Simulation summary

Calculations on Cu2SnSiO6 (space group Pmm2) with HISS (remark: not the ground state) yield a volume of the unit cell of 125.8 Å³ and a number of formula units Z of 1.
Calculations on CsAgTe (space group P6_3/mmc) with r²SCAN+rVV10 yield a conventional cell volume of 219.7 Å³ and a number of atoms in the cell of 6.
Calculations on Fe2Co4AlZn (space group P4/nmm) with SevenNet-l3i5 (machine-learned potential) yield a cell volume V of 188.2 Å³ and a number of atoms in the cell of 16.
With MACE-MPA-0 (machine-learned potential), we obtain for Sc3WHf3N8 (space group R-3m) a unit-cell volume (hexagonal axes) of 534.5 Å³, a number of atoms in the cell of 45 and a volume per atom of 11.88 Å³.